{"compound": "orthorhombic TmSc₃O₆", "space_group": "Pnma", "method": "r2SCAN meta-GGA", "volume of the conventional unit cell [Å³]": 952.0, "number of formula units Z": 8}
{"compound": "BSe", "space_group": "P-3m1", "method": "r²SCAN+rVV10", "volume of the conventional unit cell (Z = 2) [Å³]": 65.90, "volume per atom [Å³]": 16.48}
{"compound": "MoWAl4", "space_group": "Cmmm", "method": "DFT (PBEsol)", "unit cell volume [Å³]": 181.3, "number of formula units Z": 2}
{"compound": "orthorhombic MoCo", "space_group": "Pmma", "method": "HSEsol", "volume of the unit cell [Å³]": 48.55, "number of atoms in the cell": 4, "volume per atom [Å³]": 12.14}
{"compound": "tetragonal YBi₂O₄Br", "space_group": "P4/mmm", "method": "rev-vdW-DF2", "cell volume V [Å³]": 139.0, "number of atoms in the cell": 8, "volume per atom [Å³]": 17.38}
{"compound": "rhombohedral Pt₂NiTi₃", "space_group": "R3m", "method": "PET-OMat-S (machine-learned potential)", "volume of the unit cell (hexagonal axes, 18 atoms) [Å³]": 324.7}
{"compound": "TiNb5W2C4", "space_group": "Pm", "method": "AM05", "conventional cell volume [Å³]": 158.1, "number of atoms in the cell": 12}
{"compound": "cubic ScGa₃N₄", "space_group": "P4̄3m", "method": "AM05", "conventional cell volume [Å³]": 96.53, "number of formula units Z": 1}
{"compound": "rhombohedral InGa₅B₂N₈", "space_group": "R3m", "method": "r2SCAN meta-GGA", "conventional cell volume (hexagonal axes) [Å³]": 504.6, "number of atoms in the cell": 48, "volume per atom [Å³]": 10.51}
{"compound": "cubic Os₂TiSn", "space_group": "Fm3̄m", "method": "r²SCAN+rVV10", "unit cell volume (16 atoms) [Å³]": 246.7}
{"compound": "monoclinic Li₃Ag₉Au₄Te₈", "space_group": "C2", "method": "r²SCAN+rVV10", "cell volume V [Å³]": 1108, "number of atoms in the cell": 48}
{"compound": "monoclinic NbIr₂", "space_group": "C2/m", "method": "r2SCAN meta-GGA", "unit cell volume (12 atoms) [Å³]": 184.0}
{"compound": "cubic Mg₂ScNbO₆", "space_group": "Fm3̄m", "method": "DFT-LDA", "unit cell volume (Z = 4) [Å³]": 479.5}
{"compound": "cubic MgYAuGa", "space_group": "F4̄3m", "method": "DFT (PBEsol)", "volume of the conventional unit cell (16 atoms) [Å³]": 317.0}
{"compound": "rhombohedral IrCo₃Si₄", "space_group": "R3", "method": "SevenNet-0 (machine-learned potential)", "volume of the conventional unit cell (hexagonal axes) [Å³]": 280.1, "number of atoms in the cell": 24}
{"compound": "orthorhombic TiW₂C₂", "space_group": "Immm", "method": "HSE06 hybrid DFT", "conventional cell volume (Z = 2) [Å³]": 115.8}
{"compound": "hexagonal Pt₂Zn₃Sn₂", "space_group": "P6₃/mmc", "method": "r²SCAN+rVV10", "cell volume V (14 atoms) [Å³]": 250.9}
{"compound": "rhombohedral Fe₄Co₃", "space_group": "R3̄m", "method": "r2SCAN meta-GGA", "unit cell volume (hexagonal axes) [Å³]": 239.2, "number of formula units Z": 3, "volume per atom [Å³]": 11.39}
{"compound": "orthorhombic Cs₂Cd₃Te₄", "space_group": "Ibam", "method": "DFT (PBEsol)", "unit-cell volume (36 atoms) [Å³]": 1343}
{"compound": "orthorhombic CuGeO₂", "space_group": "Cmc2₁", "method": "DFT (PBE)", "unit cell volume (16 atoms) [Å³]": 196.8, "volume per atom [Å³]": 12.30}
{"compound": "monoclinic Ag₅Sn", "space_group": "C2/m", "method": "r2SCAN meta-GGA", "unit-cell volume (12 atoms) [Å³]": 219.3}
{"compound": "tetragonal HfTa₃Nb₂Ru₆", "space_group": "P4mm", "method": "r2SCAN meta-GGA", "cell volume (12 atoms) [Å³]": 191.9}
{"compound": "NbW2", "space_group": "C2/m", "method": "DFT (PBEsol)", "unit-cell volume (Z = 4) [Å³]": 194.4}
{"compound": "trigonal BaInBi", "space_group": "P3m1", "method": "PET-MAD-S 1.6 (machine-learned potential)", "volume of the conventional unit cell [Å³]": 112.8, "number of atoms in the cell": 3}